First-principles data

Formula, Symmetry, Case, Method, Result
HgCoV2O7, C2, -, r²SCAN+U shifted to the HSE06 gap, refractive index at 589 nm for light polarized at 25° to a 2.21; refractive index along the b axis at 589 nm 2.38; refractive index at 589 nm at 39° to the c axis 2.43
ordered Mg0.75Zn0.25O, "Pmm2, #25", at 16 GPa, hybrid DFT (HSE06), calculated min. direct gap 5.100 eV
ZrTiNbN3, C2/c, -, DFT (PBEsol), DOS near E_F (about ±0.4 eV) 0.408 states/eV per atom
LaRhNiAl2, "Cmme, #67", "Cu_Rh defect, 1 in 6", hybrid DFT (HSE06), DOS near E_F (about ±0.4 eV) 0.510 states/eV per atom